DFT results

We ran LDA on Co10TiAl [Imm2] (remark: another spin order may be lower) and found that its magnetic moment per formula unit is 11.08 μB. When CsSc(SeO3)2 [Pnma] is calculated with r²SCAN+rVV10, the total spin moment is 0.00 μB/formula unit. We ran PBE+U on CsHgVF6 [Imma] and found that its net magnetic moment is 0.00 μB/formula unit. We ran r²SCAN+rVV10 on triclinic Ag8Hg3Sn4ReSe16 [#1] (remark: the magnetic order is undecided) and found that its net moment is 1.00 μB/formula unit. When Ba6NiPd [P-31c] is calculated with r²SCAN, the net moment per formula unit is 0.47 μB. We ran PW91 on Co4TiAl3 [Im-3m] (remark: another spin order may be lower) and found that its magnetic moment per formula unit is 0.71 μB. We ran r²SCAN+rVV10 on triclinic MgIn3SnP5 [#1] and found that its M_tot per f.u. is 0.00 Bohr magnetons. We ran r²SCAN on Co10Ni5Pt4Ge [P4/mmm] (remark: the magnetic order is undecided) and found that its magnetic moment is 23.55 μB/formula unit. When Fe2Co3Pd3 [P-1] is calculated with r²SCAN (remark: doubtful: it relaxed to a cell whose proportions differ from the given one's by over 8%; another spin order may be lower), the total spin moment is 12.93 μB per formula unit. When monoclinic CuGe2Sb3 [#9] is calculated with r²SCAN, the magnetic moment is 0.00 μB per formula unit. We ran HISS on Fe2Ir4Au3 [C2/m] (remark: another spin order may be lower) and found that its magnetic moment is 10.95 μB per formula unit. We ran r²SCAN on monoclinic InAlF4 [#15] and found that its total spin moment per formula unit is 0.00 μB.